DFT results

Within DFT-r2SCAN, LaYPd4Sn2 [R-3m] is found to have a calculated band gap with spin-orbit coupling of 0.00 eV.

Within DFT-r2SCAN, the Au1 Ga1 Zr1 (0001) surface [P-6m2] is found to have a surface energy of 1.7 J/m2.